Simulation summary

Compound, Symmetry, Method, E_em(Mn²⁺) from r²SCAN+U [eV]
Ba₂MgF₆, #139, "r2SCAN+U, scaled to measurement", 1.92
Ag2CdSiS4, Pmn21, "r2SCAN+U, scaled to measurement", 2.28